DFT results

Q: What does r2SCAN give for monoclinic LiBaAlP2 [C2/m]?
A: The distance to the convex hull is 0.0 meV per atom, the cohesive energy is 3.86 eV atom⁻¹ and the ρ_calc is 3.48 g cm⁻³.

Task: estimate the r2SCAN result for orthorhombic KTaV2O8 [Pnma].
Answer: distance to the convex hull 0.0 meV per atom, cohesive energy 6.13 eV atom⁻¹, ρ_calc 4.10 g cm⁻³ and spin-orbit-corrected formation energy per atom -2.722 eV atom⁻¹

Q: What does r2SCAN give for monoclinic Ag3InCl6 [P2_1/c]?
A: The distance to the convex hull is 12 meV per atom, the cohesive energy is 2.81 eV atom⁻¹ and the ρ_calc is 4.68 g cm⁻³.

Q: What does r2SCAN give for tetragonal Ca2H2Te [I4/mmm]?
A: The distance to the convex hull is 20 meV per atom, the cohesive energy is 3.38 eV atom⁻¹, the ρ_calc is 3.68 g cm⁻³ and the spin-orbit-corrected formation energy per atom is -1.150 eV atom⁻¹.

Q: What does r2SCAN give for rhombohedral MgTi2(PO4)3 [R-3c]?
A: The distance to the convex hull is 9 meV per atom, the cohesive energy is 5.88 eV atom⁻¹ and the ρ_calc is 3.08 g cm⁻³.

Task: estimate the r2SCAN+U+rVV10 result for CuPuH2Cl8 [P-1].
Answer: distance to the convex hull 35 meV per atom, ρ_calc 3.54 g cm⁻³ and spin-orbit-corrected formation energy per atom -1.212 eV atom⁻¹

Task: estimate the r2SCAN+rVV10 result for Ba6Te2Se3S [C2/m].
Answer: distance to the convex hull 27 meV per atom, cohesive energy 4.75 eV atom⁻¹, ρ_calc 4.93 g cm⁻³ and spin-orbit-corrected formation energy per atom -2.281 eV atom⁻¹

Task: estimate the r2SCAN+rVV10 result for orthorhombic Cs7SbH2Br2 [Imm2].
Answer: distance to the convex hull 73 meV per atom, cohesive energy 2.23 eV atom⁻¹, ρ_calc 3.61 g cm⁻³ and spin-orbit-corrected formation energy per atom -0.906 eV atom⁻¹